First-principles data

crystal  symmetry  system  theory  remark  result
SnNS  P21/c  holes  HSE06 with spin–orbit coupling  -  Seebeck coefficient at 300 K (doping 1e+18 per cm³) 530 μV/K; Seebeck coefficient at 300 K (doping 1e+19 per cm³) 335 μV/K; Seebeck coefficient at 300 K (doping 1e+20 per cm³) 154 μV/K; Seebeck coefficient at 300 K (doping 1e+21 per cm³) 29 μV/K
SrCa₃Sn₄O₁₂  Pm  n-type carriers  r2SCAN with spin–orbit coupling  -  Seebeck coefficient at 300 K (doping 1e+18 per cm³) -378 μV/K; Seebeck coefficient at 300 K (doping 1e+19 per cm³) -190 μV/K; Seebeck coefficient at 300 K (doping 1e+20 per cm³) -57 μV/K
Ba₃TiO₅  I4/mcm  n-type carriers  HSE06 with spin–orbit coupling  -  Seebeck coefficient at 300 K (doping 1e+18 per cm³) -588 μV/K; Seebeck coefficient at 300 K (doping 1e+19 per cm³) -393 μV/K; Seebeck coefficient at 300 K (doping 1e+20 per cm³) -220 μV/K; Seebeck coefficient at 300 K (doping 1e+21 per cm³) -79 μV/K
Bi3O4Cl  C2/c  electrons  HSE06 with spin–orbit coupling  -  Seebeck coefficient at 300 K (doping 1e+18 per cm³) -410 μV/K; Seebeck coefficient at 300 K (doping 1e+19 per cm³) -226 μV/K; Seebeck coefficient at 300 K (doping 1e+20 per cm³) -97 μV/K
Cd₂As₃I  C2/c  n-type carriers  HSE06 with spin–orbit coupling  -  Seebeck coefficient at 300 K (doping 1e+18 per cm³) -394 μV/K; Seebeck coefficient at 300 K (doping 1e+19 per cm³) -205 μV/K; Seebeck coefficient at 300 K (doping 1e+20 per cm³) -71 μV/K; Seebeck coefficient at 300 K (doping 1e+21 per cm³) -24 μV/K
Ba(BF₄)(PF₆)  P6̄2m  p-type conduction  r2SCAN with spin–orbit coupling  The holes are so heavy that they may hop rather than move in bands, which the calculation assumes  Seebeck coefficient at 300 K (doping 1e+18 per cm³) 780 μV/K; Seebeck coefficient at 300 K (doping 1e+19 per cm³) 582 μV/K; Seebeck coefficient at 300 K (doping 1e+20 per cm³) 383 μV/K; Seebeck coefficient at 300 K (doping 1e+21 per cm³) 186 μV/K
Li₅TaO₅  C2/c  p-type conduction  r2SCAN with spin–orbit coupling  -  Seebeck coefficient at 300 K (doping 1e+18 per cm³) 772 μV/K; Seebeck coefficient at 300 K (doping 1e+19 per cm³) 574 μV/K; Seebeck coefficient at 300 K (doping 1e+20 per cm³) 376 μV/K; Seebeck coefficient at 300 K (doping 1e+21 per cm³) 178 μV/K
LaYS₂F₂  P4mm  n-type carriers  r2SCAN with spin–orbit coupling  -  Seebeck coefficient at 300 K (doping 1e+18 per cm³) -406 μV/K; Seebeck coefficient at 300 K (doping 1e+19 per cm³) -215 μV/K; Seebeck coefficient at 300 K (doping 1e+20 per cm³) -70 μV/K
Na₅P₃O₁₀  C2/c  p-type conduction  r2SCAN with spin–orbit coupling  The holes are so heavy that they may hop rather than move in bands, which the calculation assumes  Seebeck coefficient at 300 K (doping 1e+18 per cm³) 812 μV/K; Seebeck coefficient at 300 K (doping 1e+19 per cm³) 613 μV/K; Seebeck coefficient at 300 K (doping 1e+20 per cm³) 415 μV/K; Seebeck coefficient at 300 K (doping 1e+21 per cm³) 216 μV/K
Sc₃RhC₄  C2/m  p-type conduction  r2SCAN with spin–orbit coupling  The undoped crystal's own electrons and holes change the coefficient by 10 μV/K or more up to 10²¹ per cm³ at 300 K, up to 10²¹ at 600 K and up to 10²¹ at 900 K, and the second set's often at heavier doping and lower temperature too. Those values hang on the overlap, and on giving electrons and holes the same relaxation time. r2SCAN can close a real gap  Seebeck coefficient at 300 K (doping 1e+18 per cm³) 17 μV/K; Seebeck coefficient at 300 K (doping 1e+19 per cm³) 17 μV/K; Seebeck coefficient at 300 K (doping 1e+20 per cm³) 19 μV/K; Seebeck coefficient at 300 K (doping 1e+21 per cm³) 27 μV/K
HfTiO₄  I4₁/a  n-type carriers  HSE06 with spin–orbit coupling  -  Seebeck coefficient at 300 K (doping 1e+18 per cm³) -739 μV/K; Seebeck coefficient at 300 K (doping 1e+19 per cm³) -541 μV/K; Seebeck coefficient at 300 K (doping 1e+20 per cm³) -342 μV/K; Seebeck coefficient at 300 K (doping 1e+21 per cm³) -145 μV/K
Be₂(BO₃)F  R3̄c  n-type carriers  HSE06 with spin–orbit coupling  -  Seebeck coefficient at 300 K (doping 1e+18 per cm³) -432 μV/K; Seebeck coefficient at 300 K (doping 1e+19 per cm³) -239 μV/K; Seebeck coefficient at 300 K (doping 1e+20 per cm³) -83 μV/K